| Crystal | Space group | System | Theory | Result |
|---|---|---|---|---|
| cubic zirconium oxysulfide (100)/tetragonal InGaAs$_{2}$(001) [zincblende (100)], lattice match 3 | - | - | r2SCAN+rVV10 with HSE06 band edges | valence band offset of the film with respect to the substrate -2.10 eV; conduction band offset of the film with respect to the substrate 0.820 eV |
| MnPt$_{5}$P | P4/mmm | neutral Mn vacancy (V$_\text{Mn}$), calculated in a cell of 28 atoms | HSE06 | DOS near E$_{F}$ (about ±0.4 eV) 0.411 states/eV per atom; spin polarization near the Fermi level 4.65 %; total spin moment m$_{s}$ of the cell 14.83 Bohr magnetons; largest on-site spin moment 4.457 Bohr magnetons |
| Sr$_{3}$GdRhO$_{6}$ | R$\bar{3}$c | - | r2SCAN | Rh–O nearest-neighbor distance 2.09 Å; Gd–O nearest-neighbor distance 2.31 Å; Sr–O nearest-neighbor distance 2.54 Å |
| CrIrTe | Cmcm | - | r2SCAN+D3(BJ) | longest Te bond length in the first coordination shell 2.759 Å |